Task: estimate the r2SCAN+rVV10 result for tetragonal C₂O₅F₂ (P4₁2₁2, No. 92).
Answer: me* (∥ ab) 3.1 m_0

Q: What does r2SCAN meta-GGA give for orthorhombic LiHf(CO₃)(PO₄) (Pmn2₁, No. 31)?
A: The effective electron mass in the c direction is 3.4 m_0 and the conduction-band effective mass along a is 6.7 m_0.

Task: estimate the r2SCAN+rVV10 result for rhombohedral K₃Pu₃TeS₈ (R3̄m, No. 166).
Answer: me* (∥ ab) 7.1 m_0

Task: estimate the r2SCAN+U result for monoclinic Na₂CaNiF₆ (P2₁/c, No. 14).
Answer: me* (⊥ ab) 15 m_0 and effective mass of electrons along the crystallographic b axis 47 m_0

Q: What does r2SCAN meta-GGA give for orthorhombic KWSbO₆ (Ima2, No. 46)?
A: The effective mass of electrons along the crystallographic b axis is 1.5 m_0, the effective electron mass in the c direction is 2.5 m_0 and the conduction-band effective mass along a is 2.7 m_0.

Q: What does r2SCAN+U give for Ca3Cr2Si4O14 (C2/c)?
A: The effective mass of electrons along the crystallographic b axis is 5.5 m_0 and the effective electron mass in the c direction is 25 m_0.

Task: estimate the r2SCAN+rVV10 result for monoclinic BaAg₂GeSe₂S₂ (C2, No. 5).
Answer: effective electron mass in the c direction 0.32 m_0, effective mass of electrons along the crystallographic b axis 0.41 m_0 and electron effective mass perpendicular to the bc plane 0.41 m_0

Q: What does r2SCAN meta-GGA give for orthorhombic SrTaO₂N (Ama2, No. 40)?
A: The effective electron mass in the c direction is 0.39 m_0, the effective mass of electrons along the crystallographic b axis is 0.41 m_0 and the conduction-band effective mass along a is 1.3 m_0.